Computed values

[DFT (LDA)] triclinic C20H10Cl8O4 in P-1, #2: conventional cell volume (Z = 1) = 494.2 Å³
[DFT-r2SCAN] rhombohedral AgS2Sc in R3m, #160: cell volume (hexagonal axes) = 234.7 Å³, number of atoms in the cell = 12
[EAM (force field)] hexagonal PdPt in P63/mmc, #194: unit cell volume = 59.04 Å³, number of atoms in the cell = 4
[rVV10] 3R-NbSe2: unit cell volume (hexagonal axes, Z = 3) = 205.3 Å³, volume per atom = 22.82 Å³
[DFT-PBEsol] TaMo2Pt in Ama2: unit cell volume = 252.9 Å³, number of atoms in the cell = 16
[DFT-PBEsol] cubic Hg3Te4Zn in P-43m, #215: volume of the unit cell = 261.8 Å³, number of atoms in the cell = 8
[DFT-PBE] zinc-blende BiIn: unit cell volume = 322.5 Å³, number of atoms in the cell = 8
[MS1] hexagonal AlC2TiV2 in P63/mmc, #194: volume of the unit cell (Z = 2) = 136.7 Å³, volume per atom = 11.39 Å³
[DFT-r2SCAN] NbRh6Sn in P4/mmm: unit cell volume (8 atoms) = 118.2 Å³, volume per atom = 14.78 Å³
[r2SCAN+rVV10] monoclinic Bi7RhSb24Se48 in Cm, #8: conventional cell volume (Z = 2) = 4531 Å³
[DFT-HSE06] BaHgAsF in P4/nmm: cell volume V = 187.6 Å³, number of atoms in the cell = 8
[DFT-HSE06] Na2BaBe2F8 in R-3m: cell volume (hexagonal axes, Z = 3) = 488.5 Å³, volume per atom = 12.53 Å³
[DFT-r2SCAN] ZrCoAs2 in P4/nmm: cell volume = 130.2 Å³, number of atoms in the cell = 8
[DFT-HSE06] rhombohedral B3LaO6 in R3, #146: cell volume (hexagonal axes) = 261.0 Å³, number of formula units Z = 3
[r2SCAN+U] orthorhombic CrCuFeO4 in Imma, #74: cell volume V = 291.8 Å³, number of formula units Z = 4, volume per atom = 10.42 Å³
[PET-MAD-S 1.6 (machine-learned potential)] monoclinic LiRhZn in Pm, #6: unit-cell volume (6 atoms) = 78.10 Å³